Tl3AsSe3 in R3m, no. 160 / r2SCAN+rVV10 / unit cell volume (hexagonal axes): 604.0 Å³ / number of atoms in the cell: 21
Sr2Mn3As2O2 in I-4m2, no. 119 / DFT (r2SCAN) / unit cell volume (18 atoms): 318.5 Å³
ZnAlNOF6 in Pnma, no. 62 / HSE06+D3 / unit cell volume: 483.2 Å³ / number of formula units Z: 4
In5GaPSb5 in Cm, no. 8 / SevenNet-l3i5 (machine-learned potential) / unit cell volume (24 atoms): 807.0 Å³
PbTaSe2 in P-6m2, no. 187 / DFT (r2SCAN) / unit cell volume (4 atoms): 98.24 Å³
Ba2SrTi3O9 in P4/mmm, no. 123 / DFT (PBE) / unit cell volume: 190.9 Å³ / number of formula units Z: 1
Cu2CdSn in P-6m2 / PET-OMat-S (machine-learned potential) / unit cell volume: 75.90 Å³ / number of atoms in the cell: 4 / volume per atom: 18.97 Å³
RbCdIrBr4Cl2 in C2, no. 5 / hybrid DFT (HSE06) / unit cell volume: 602.5 Å³ / number of atoms in the cell: 18
In3Ga2As3Sb2 in R3m, no. 160 / PET-OMat-S+D3(BJ) (machine-learned potential) / unit cell volume (hexagonal axes): 861.8 Å³ / number of formula units Z: 3 / volume per atom: 28.73 Å³
ScCoPt2 in P4/mmm, no. 123 / HISS (remark: doubtful) / unit cell volume: 61.36 Å³ / number of formula units Z: 1 / volume per atom: 15.34 Å³
IO2 in P21/c, no. 14 / r2SCAN+rVV10 / unit cell volume (24 atoms): 404.2 Å³ / volume per atom: 16.84 Å³
TiSi in P4/nmm, no. 129 / DFT (LDA) / unit cell volume: 57.88 Å³ / number of atoms in the cell: 4 / volume per atom: 14.47 Å³
YbTi8O6 in C2/m / DFT (r2SCAN) / unit cell volume: 382.8 Å³ / number of formula units Z: 2 / volume per atom: 12.76 Å³
Lu2CoSi4O12 in C2/m, no. 12 / PBE+U / unit cell volume (38 atoms): 469.3 Å³ / volume per atom: 12.35 Å³
Be4CoS5 in I-4 / DFT (r2SCAN) / unit cell volume (Z = 2): 304.0 Å³
In2Ga3As5 in R3m, no. 160 / PW91 / unit cell volume (hexagonal axes): 794.0 Å³ / number of formula units Z: 3 / volume per atom: 26.47 Å³
Ta3ZrTi2N6 in P4/mmm, no. 123 / PET-OMat-S (machine-learned potential) / unit cell volume: 128.0 Å³ / number of formula units Z: 1
Bi3S3O2 in I4/mmm, no. 139 / rVV10 / unit cell volume (Z = 4): 690.4 Å³
In3ScO6 in R-3, no. 148 / DFT (PBEsol) / unit cell volume (hexagonal axes, Z = 6): 768.4 Å³
SiBPO6 in P212121, no. 19 / DFT (r2SCAN) / unit cell volume (Z = 4): 405.4 Å³ / volume per atom: 11.26 Å³
Ca2BeN2 in I4/mmm, no. 139 / LAK / unit cell volume: 147.3 Å³ / number of atoms in the cell: 10
InBN2 in P-4m2, no. 115 / PET-OMat-S+D3(BJ) (machine-learned potential) / unit cell volume: 40.02 Å³ / number of formula units Z: 1
alpha-W / DFT (r2SCAN) / unit cell volume: 31.41 Å³ / number of atoms in the cell: 2 / volume per atom: 15.71 Å³
Cs2AgCmBr6 in Fm-3m, no. 225 / r2SCAN+rVV10 / unit cell volume (40 atoms): 1428 Å³